r2SCAN predicts that ZnBeSe2 in Pna21 has an electron density-of-states effective mass of 0.21 m₀, an effective density of states in the conduction band at room temperature of 2.4e+18 cm⁻³, an energy separation between the two lowest conduction bands of 0.18 eV, a valence-band hole effective mass of 0.89 m₀, a density of states effective mass of holes of 1.3 m₀ and a N$_v$ at room temperature of 3.7e+19 cm⁻³.

r²SCAN+U shifted to the HSE06 gap predicts that Cs$_2$USeBr$_5$ in #107 has a real part of the refractive index at 589 nm with the electric field perpendicular to c of 1.96 and a n (E ∥ c, λ = 589 nm) of 2.24.

r²SCAN+rVV10 predicts that TlRe$_3$Se$_4$Cl$_2$ in #2 (600 K) has a wavenumber below which modes carry 50% of the heat in a polycrystal with 100 nm grains of 25 cm-1 and a wavenumber below which modes carry 90% of the heat in a polycrystal with 100 nm grains of 187 cm-1.

r2SCAN gives the Hf-V-Al compound Hf$_2$V$_3$Al in #166 an average spin moment per V atom including induced moments of 1.5 μ_B.

r2SCAN gives the palladium aluminum germanide Pd$_4$AlGe in #26 a hyperbolic spectral bandwidth Δ(ħω) of 0.00 eV and an absorptive part ε$_2$ of the interband dielectric function averaged from 800 to 2500 nm of 40.

r²SCAN+rVV10 predicts that In3Bi in I4/mmm has an ε$_2$^inter(0.5 eV) of 98, an ε$_2$^inter(0.75 eV) of 67, an ε$_2$^inter(1 eV) of 62, an ε$_2$^inter(1.25 eV) of 53, an ε$_2$^inter(1.5 eV) of 44 and an ε$_2$^inter(2 eV) of 23.

r2SCAN predicts that the Ca-Nb-Sn compound CaNb$_6$Sn$_6$ in #191 has an electronic DOS in a window of about ±0.4 eV centered on the Fermi energy of 0.465 states/eV per atom.

optPBE-vdW predicts that ZnAl2Te4 in P4/nbm has a ΔE$_f$ of -0.22 eV atom⁻¹.

r2SCAN gives the potassium vanadium fluoride KVF$_6$ in #148 a m$_h$ (∥ ab) of 7.6 m₀ and a hole effective mass along [001] of 15 m₀.

r²SCAN with HSE06 band edges predicts that Sr substituting for Ag (Sr$_{\mathrm{Ag}}$) in silver magnesium gallium sulfide AgMg$_2$GaS$_4$ in #121 (at the chemical potential limit most favorable to the defect) has a ΔE$_f$(q = +1) with the Fermi energy at the VBM of -0.08 eV, a ΔE$_f$(q = 0) with the Fermi energy at the VBM of 3.12 eV and a ΔE$_f$(q = -1) with the Fermi energy at the VBM of 6.51 eV.

r²SCAN+rVV10 predicts that Pb4GeTeS4 in R3m has a formation energy relative to the convex hull of 52 meV/atom, a cohesion energy of 3.65 eV atom⁻¹, a mass density of 7.27 g/cc and a SOC-corrected formation energy of -0.428 eV atom⁻¹.

r²SCAN with HSE06 band edges predicts that N substituting for S (N$_{\mathrm{S}}$) in gudmundite (FeSbS) (remark: further charges may be stable) has an unpaired-electron count n$_{unp}$ at a net charge of 0 of 1 and an unpaired-electron count n$_{unp}$ at a net charge of -1 of 0.00.

r2SCAN gives the (001) surface of Y(SeO3)F in P21/m (ending in YF over 2 O, from the bulk band edges) a surface electron affinity of 1.54 eV.

r2SCAN gives the Mg-Pd-Sn compound Mg$_2$Pd$_5$Sn in #55 an unscreened intraband plasma energy of 3.72 eV, a plasmonic figure of merit −ε′/ε″ at 633 nm of 0.62, a solar absorptivity of the opaque material of 35 %, a luminous transmittance of a 10 nm thick film of 25 %, a hyperbolic spectral bandwidth Δ(ħω) of 0.00 eV and an absorptive part ε$_2$ of the interband dielectric function averaged from 800 to 2500 nm of 47.

r²SCAN+D3(BJ)+SOC predicts that W substituting for Zr (W$_{\mathrm{Zr}}$) (site 1 of 2) in hafnium zirconium titanium nitride HfZr$_2$TiN$_4$ in #99 (sublattice concentration 1/8) has an electronic DOS in a window of about ±0.4 eV centered on the Fermi energy of 0.361 states/eV per atom.

LDA predicts that Ti2AlN in P63/mmc (+1% uniaxial strain along [1-100]) has a volume per atom of 12.6 Å^3/atom.